Crystal  Symmetry  Method  Remark  Result
rhombohedral NiPtBr₆  R-3  SOGGA  not the ground state  unit cell volume (hexagonal axes, Z = 3) 556.7 Å³
rhombohedral Ag₂Ga₆Al  R3  DFT-r2SCAN  -  unit cell volume (hexagonal axes, Z = 3) 486.3 Å³; volume per atom 18.01 Å³
monoclinic ZrNbSi₂O₇  C2  DFT-r2SCAN  doubtful: the cells may be in different spin or electronic states, so their differences needn't come from the stated change  unit cell volume (22 atoms) 262.7 Å³
B2 NiGa  Pm-3m  DFT-r2SCAN  -  unit cell volume 23.86 Å³; number of formula units Z 1
monoclinic Mg₃B₂N₄  P2/c  DFT-r2SCAN  -  unit cell volume (Z = 2) 259.0 Å³; volume per atom 14.39 Å³
hexagonal Ti₆MnAl₂  P-62m  DFT-r2SCAN  -  unit cell volume (Z = 1) 148.3 Å³
rock-salt RbCl  Fm-3m  DFT-r2SCAN  -  unit cell volume 289.0 Å³; number of atoms in the cell 8
CoNi2Cu  P2/m  DFT-PBEsol  -  unit cell volume 42.44 Å³; number of formula units Z 1; volume per atom 10.61 Å³